- Y3In2Ga3 (space group P-6m2): DFT-LDA unit-cell volume (8 atoms) 182.9 Å³
- In4C2SSe (space group I-4): GGA-PBEsol unit-cell volume 336.1 Å³, number of formula units Z 2
- CoGe4 (space group Ccce): r²SCAN (remark: doubtful) unit-cell volume (20 atoms) 330.2 Å³
- Ba2SrIr3O12 (space group Cm): r²SCAN unit-cell volume (Z = 2) 497.9 Å³, volume per atom 13.83 Å³
- ThAu2Sn (space group P63/mmc): r²SCAN unit-cell volume 187.1 Å³, number of formula units Z 2, volume per atom 23.39 Å³
- wurtzite silicon carbide: AM05 unit-cell volume (Z = 2) 41.33 Å³
- HfGe (space group P-3m1): PET-MAD-S 1.6 (machine-learned potential) unit-cell volume 81.78 Å³, number of formula units Z 2
- BaY2PdO5 (space group P4/mbm): r²SCAN unit-cell volume (18 atoms) 249.5 Å³
- Nb3Te4Se2 (space group C2/m): rev-vdW-DF2 unit-cell volume (18 atoms) 448.6 Å³
- FrCmCl4 (space group P-1): r2SCAN+rVV10 unit-cell volume 376.6 Å³, number of atoms in the cell 12
- MgHfBi2 (space group R-3m): PET-OMAD-S (machine-learned potential) unit-cell volume (hexagonal axes) 318.8 Å³, number of atoms in the cell 12, volume per atom 26.57 Å³
- Mg3WO6 (space group R-3): HSE unit-cell volume (hexagonal axes) 652.8 Å³, number of formula units Z 6, volume per atom 10.88 Å³
- rock-salt lanthanum monoxide (space group Fm-3m): r2SCAN+rVV10 unit-cell volume 135.0 Å³, number of atoms in the cell 8
- Ir5ZnGa4 (space group P4/mmm): r²SCAN unit-cell volume 137.5 Å³, number of atoms in the cell 10, volume per atom 13.75 Å³
- RbNaAuBi (space group Ama2): r2SCAN+D4 unit-cell volume (16 atoms) 534.7 Å³
- Na3ScTiS5 (space group Cm): vdW-DF3-opt2 unit-cell volume 385.8 Å³, number of formula units Z 2